Simulation summary

Task: estimate the r2SCAN+rVV10 result for PtSe2O8 (space group C2/m).
Answer: cell volume 324.6 Å³, number of atoms in the cell 22 and volume per atom 14.75 Å³

Q: What does EAM (force field) give for Ni₃PtCu₃ (space group R3m)?
A: The unit cell volume (hexagonal axes, Z = 3) is 247.4 Å³.

Q: What does r²SCAN give for In₆Zr₉N₁₃ (space group P3̄m1)?
A: The unit-cell volume (28 atoms) is 429.5 Å³ and the volume per atom is 15.34 Å³.

Task: estimate the vdW-DF3-opt2 result for CsBiCl6 (space group R-3).
Answer: volume of the unit cell (hexagonal axes) 709.0 Å³ and number of atoms in the cell 24

Q: What does GGA-PBEsol give for InB₅P₄As₂ (space group P3m1)?
A: The unit cell volume is 170.8 Å³, the number of atoms in the cell is 12 and the volume per atom is 14.24 Å³.

Task: estimate the r2SCAN+U result for ZnNiF5 (space group C2).
Answer: volume of the conventional unit cell 310.0 Å³ and number of atoms in the cell 28

Q: What does r²SCAN give for GdMg₁₁FeSi₁₁O₃₆ (space group P1)?
A: The cell volume (60 atoms) is 647.4 Å³.

Q: What does r²SCAN give for Fr₅HBr₄ (space group I4/m)?
A: The conventional cell volume is 982.3 Å³, the number of formula units Z is 2 and the volume per atom is 49.11 Å³.

Task: estimate the GGA-PBEsol result for Sr₃Sb₄ (space group Fdd2).
Answer: conventional cell volume (56 atoms) 1880 Å³

Task: estimate the HSE result for Li₃PS₄ (space group P4̄3m).
Answer: unit cell volume (Z = 1) 215.9 Å³

Q: What does r2SCAN+U give for GaCrF5 (space group Immm)?
A: The volume of the conventional unit cell (Z = 2) is 179.9 Å³ and the volume per atom is 12.85 Å³.

Q: What does BLYP give for L12 NbRu3 (space group Pm-3m)?
A: The volume of the conventional unit cell is 61.63 Å³ and the number of formula units Z is 1.